NbNiRhGa in I-4m2 by r2SCAN → σ_abs/V for a small spherical nanoparticle in water at λ = 400–700 nm 9.0 μm²/μm³, σ_abs/V for a small spherical nanoparticle in water at λ = 700–1350 nm 3.3 μm²/μm³
ZrTa2N in P4/nmm by r2SCAN → σ_abs/V for a small spherical nanoparticle in water at λ = 400–700 nm 20 μm²/μm³, σ_abs/V for a small spherical nanoparticle in water at λ = 700–1350 nm 4.2 μm²/μm³
NbVGeC in P-3m1 by r2SCAN → σ_abs/V for a small spherical nanoparticle in water at λ = 400–700 nm 14 μm²/μm³, σ_abs/V for a small spherical nanoparticle in water at λ = 700–1350 nm 4.9 μm²/μm³
CaCuZn2 in R3m by r2SCAN → σ_abs/V for a small spherical nanoparticle in water at λ = 400–700 nm 41 μm²/μm³, σ_abs/V for a small spherical nanoparticle in water at λ = 700–1350 nm 4.2 μm²/μm³
TiNbCu in P4/nmm by r2SCAN → σ_abs/V for a small spherical nanoparticle in water at λ = 400–700 nm 13 μm²/μm³, σ_abs/V for a small spherical nanoparticle in water at λ = 700–1350 nm 3.8 μm²/μm³
Sc2TaIr9 in P4/mmm by r2SCAN → σ_abs/V for a small spherical nanoparticle in water at λ = 400–700 nm 10 μm²/μm³, σ_abs/V for a small spherical nanoparticle in water at λ = 700–1350 nm 4.3 μm²/μm³
TaFeRuGe in F-43m by r2SCAN → σ_abs/V for a small spherical nanoparticle in water at λ = 400–700 nm 6.8 μm²/μm³, σ_abs/V for a small spherical nanoparticle in water at λ = 700–1350 nm 4.0 μm²/μm³
Hf4Zn2In5 in P2/m by r2SCAN → σ_abs/V for a small spherical nanoparticle in water at λ = 400–700 nm 12 μm²/μm³, σ_abs/V for a small spherical nanoparticle in water at λ = 700–1350 nm 4.1 μm²/μm³
Hf2Pd9Sn in P4/mmm by r2SCAN → σ_abs/V for a small spherical nanoparticle in water at λ = 400–700 nm 9.0 μm²/μm³, σ_abs/V for a small spherical nanoparticle in water at λ = 700–1350 nm 2.6 μm²/μm³
MgPt6Sb in Fm-3m by r2SCAN → σ_abs/V for a small spherical nanoparticle in water at λ = 400–700 nm 10 μm²/μm³, σ_abs/V for a small spherical nanoparticle in water at λ = 700–1350 nm 4.7 μm²/μm³
tantalum(IV) selenide in R-3m by r²SCAN+rVV10 → σ_abs/V for a small spherical nanoparticle in water at λ = 400–700 nm 24 μm²/μm³, σ_abs/V for a small spherical nanoparticle in water at λ = 700–1350 nm 5.8 μm²/μm³
HfNi2Ga5 in I4/mmm by r2SCAN → σ_abs/V for a small spherical nanoparticle in water at λ = 400–700 nm 12 μm²/μm³, σ_abs/V for a small spherical nanoparticle in water at λ = 700–1350 nm 4.2 μm²/μm³